Calculated properties

According to r2SCAN, CsSb(PO4)2 (R-3) has a cell volume V (hexagonal axes) of 564.5 Å³ and a number of atoms in the cell of 36.